- SrCaMg2In4 [R-3m]: r2SCAN meta-GGA resistivity × MFP, worst axis 24.8 ×10⁻¹⁶ Ω m²
- Ca2Co(CN)2 [Ibam]: r2SCAN meta-GGA resistivity × MFP, worst axis 178 ×10⁻¹⁶ Ω m², spin polarization of the current 28 %
- V4Al5 [I4/mmm]: r2SCAN meta-GGA resistivity × MFP, worst axis 29.7 ×10⁻¹⁶ Ω m²
- Y4IrTe2S [P2/m]: r2SCAN+rVV10 resistivity × MFP, worst axis 30.9 ×10⁻¹⁶ Ω m²
- Sr3Mg4Pt4 [Immm]: r2SCAN meta-GGA resistivity × MFP, worst axis 43.6 ×10⁻¹⁶ Ω m²
- YbPtGe [Pnma]: r2SCAN meta-GGA resistivity × MFP, worst axis 23.9 ×10⁻¹⁶ Ω m²
- BaIn11Sn [C2/m]: r2SCAN meta-GGA resistivity × MFP, worst axis 15.2 ×10⁻¹⁶ Ω m²
- Sr2RhZn3 [Pmm2]: r2SCAN meta-GGA resistivity × MFP, worst axis 20.6 ×10⁻¹⁶ Ω m²
- Mn3Ni [P4/mmm]: r2SCAN meta-GGA resistivity × MFP, worst axis 10.1 ×10⁻¹⁶ Ω m², spin polarization of the current 10 %
- YScAg4 [P4/mmm]: r2SCAN meta-GGA resistivity × MFP, worst axis 21.2 ×10⁻¹⁶ Ω m²
- Sc6C2ON2 [C2/m]: r2SCAN meta-GGA resistivity × MFP, worst axis 83.4 ×10⁻¹⁶ Ω m²
- Y6AlTe2 [P-62m]: r2SCAN+rVV10 resistivity × MFP, worst axis 61.5 ×10⁻¹⁶ Ω m², spin polarization of the current 61 %
- Ru5AlSi4 [P4/mmm]: r2SCAN meta-GGA resistivity × MFP, worst axis 22.2 ×10⁻¹⁶ Ω m²
- La3Zn2Ga4 [C2/m]: r2SCAN meta-GGA resistivity × MFP, worst axis 43.7 ×10⁻¹⁶ Ω m²
- Tl3Se2S [Immm]: r2SCAN+rVV10 resistivity × MFP, worst axis 27.5 ×10⁻¹⁶ Ω m²
- Y3Fe8Al [R3m]: r2SCAN meta-GGA resistivity × MFP, worst axis 73.6 ×10⁻¹⁶ Ω m²
- Nb4BSe5 [C2/m]: r2SCAN meta-GGA resistivity × MFP, worst axis 261 ×10⁻¹⁶ Ω m²
- CaPd9Sb2 [P4/mmm]: r2SCAN meta-GGA resistivity × MFP, worst axis 30.0 ×10⁻¹⁶ Ω m²
- La3Mg2Pd3 [P63/mcm]: r2SCAN meta-GGA resistivity × MFP, worst axis 25.7 ×10⁻¹⁶ Ω m²
- Hf3V8In [R3m]: r2SCAN meta-GGA resistivity × MFP, worst axis 23.8 ×10⁻¹⁶ Ω m², spin polarization of the current 0.0 %
- Ca3Pd2Ga7 [R-3m]: r2SCAN meta-GGA resistivity × MFP, worst axis 15.7 ×10⁻¹⁶ Ω m²
- La2CoPtN [P4/mmm]: r2SCAN meta-GGA resistivity × MFP, worst axis 26.4 ×10⁻¹⁶ Ω m²
- C36 TaZn2 [P63/mmc]: r2SCAN meta-GGA resistivity × MFP, worst axis 29.6 ×10⁻¹⁶ Ω m²
- Sc6SbSe2S3 [C2/m]: r2SCAN meta-GGA resistivity × MFP, worst axis 35.4 ×10⁻¹⁶ Ω m²